Simulation summary

| formula | space group | method | result |
|---|---|---|---|
| Ba2NpCmO6 | C2/m | r2SCAN+U | cell volume (20 atoms) 339.2 Å³; volume per atom 16.96 Å³ |
| PaPdBr6 | C2/m | r2SCAN+rVV10 | unit-cell volume (Z = 2) 496.0 Å³ |